DFT results

r²SCAN predicts that a tetragonal YMn4Al8(101) slab (I4/mmm) (terminated by half a layer of Al, with Al and Mn2Al2 beneath and, on the other side, terminated by half a layer of Al, with YMn2Al2 beneath) has an average surface energy of 1.62 J/m2 and an average of the principal surface stresses (mean of both faces, tension positive) of 0.2 N/m.
DD-RSH-CAM gives a Nd-for-Ca substitution in tetragonal CaCuSF (P4/nmm) (remark: further charges may be stable; 4f levels left out) a donor level (0/+) above E_v of 3.12 eV, a donor level (0/+) below E_c of 0.70 eV, an acceptor level (−/0) above E_v of 3.79 eV and an acceptor level (−/0) below E_c of 0.03 eV.